Simulation summary

Within r2SCAN+rVV10 with HSE06 band edges, Pnma BeAl₂O₄ (100) with a P4/mmm MnIr (101) overlayer (remark: this method failed a lab check: a barrier's change between two metals on one substrate) is found to have an n-type Schottky barrier of 5.20 eV and a p-type Schottky barrier of 3.20 eV.